B₃PAsSb (P3m1, No. 156) by DFT-HSE06 → unit cell volume 85.76 Å³, number of atoms in the cell 6, volume per atom 14.29 Å³